Simulation summary

We ran DFT-r2SCAN on UCo5Si3 (P4/mmm, no. 123) (under biaxial strain of +1.5% in the (001) plane) (remark: doubtful) and found that its calculated band gap Eg is 0.00 eV.